Simulation summary

Formula, Space group, System, Theory, Magnetic moment per atom [Bohr magnetons per atom]
NiRhTi2Sb2(11-20) surface, R3m, 10.5 Å thick, r²SCAN, 0.10
Li2MoF6, P312, -1% biaxial strain in the (0001) plane, OFR2, 0.22
BiZr4Te3, Pmmn, -, r²SCAN+D4, 0.00
MnRbCsCl4Br2, I-4m2, -, GGA-PBEsol, 0.33